Computed values

## Sc5RhGa4 in P4/mmm, (110) surface, 9.3 Å film
DFT-PBEsol results
surface energy: 1.41 J/m2

## TiNiP in Pnma, (001) surface plane, 3.4 Å thick film
DFT-HSE06 results
remark: doubtful: it includes the strain energy of another functional's geometry
surface energy: 2.39 J/m2

## Y3NiRh2Al3 in P-62m, (21-31) surface plane, treated as non-magnetic
DFT-PBEsol results
surface energy: 1.59 J/m2

## Mg8Hg3OsS12 in P1, (001) surface plane, alternate slab termination
DFT-r2SCAN results
surface energy: 0.49 J/m2

## MgIrF6 in R-3, (10-11) surface plane, top layer half a plane of Mg, then F
DFT-r2SCAN results
surface energy: 0.72 J/m2

## CrB-type LaGa in Cmcm, (001) surface plane, top layer LaGa, then LaGa
DFT-r2SCAN results
surface energy: 1.01 J/m2

## HfTa5Mo6 in Immm, (123) surface
r²SCAN+rVV10 results
surface energy: 3.04 J/m2

## Zr7MoN8 in Fm-3m, (100) surface plane
r²SCAN+rVV10 results
surface energy: 1.82 J/m2

## Na5Ag2Tl5 in R-3m, (01-12) surface plane
DFT-r2SCAN results
surface energy: 0.37 J/m2

## NiS6F2 in C2/m, (11-1) surface plane, top layer 2 S, then F
r²SCAN+rVV10 results
surface energy: 0.17 J/m2

## Fe3Al13 in R3c, (13-41) surface plane, treated as non-magnetic
DFT-r2SCAN results
surface energy: 1.53 J/m2

## CaAl2Se2S2 in Ama2, (110) surface plane
DFT-r2SCAN results
surface energy: 0.41 J/m2

## LaIrSiP in P4/nmm, (113) surface, ending in P (out of LaP) over La (out of LaP) and Si
DFT-r2SCAN results
surface energy: 1.16 J/m2

## MoCo3Ni4 in I4/mmm, (100) surface plane, 5.2 Å thick film
DFT-PBEsol results
surface energy: 2.93 J/m2

## BaAg2BSe4 in I-42m, (100) surface plane, 6.8 Å thick film
DFT (LDA) results
remark: doubtful: it includes the strain energy of another functional's geometry
surface energy: 0.57 J/m2

## BaCu2Sb2 in I4/mmm, (101) surface plane, top layer half a plane of Ba, then Cu, Sb and Cu
DFT-r2SCAN results
surface energy: 0.63 J/m2

## Ti2Ru in I4/mmm, (103) surface plane
DFT-r2SCAN results
surface energy: 2.36 J/m2

## CaBiO3 in P21/c, (11-1) surface
r²SCAN+rVV10 results
surface energy: 1.01 J/m2

## Ca2Pd2Ge in Cmce, (131) surface plane
r²SCAN+rVV10 results
surface energy: 1.11 J/m2

## HfZr2C2 in C2/m, (010) surface plane
DFT-r2SCAN results
surface energy: 2.39 J/m2

## PrRhIn4 in Cmcm, (112) surface plane
r²SCAN+rVV10 results
remark: perhaps lowered by a distortion
surface energy: 1.13 J/m2

## LiSi2N3 in Imm2, (100) surface plane
DFT-r2SCAN results
surface energy: 2.05 J/m2

## CrThS3 in Pnma, (100) surface plane
r²SCAN+rVV10 results
surface energy: 0.99 J/m2

## CuGa2AsSe2 in Cmc21, (110) surface plane, 11.9 Å thick film
DFT-r2SCAN results
surface energy: 0.36 J/m2